Computed values

According to MACE-MPA-0 (machine-learned potential), Ti2Mg3Al3 (space group Pmmm) has a cell volume V (8 atoms) of 141.1 Å³ and a volume per atom of 17.64 Å³.
According to r2SCAN, BeF2 (space group Fd-3m) has a cell volume V (24 atoms) of 361.9 Å³.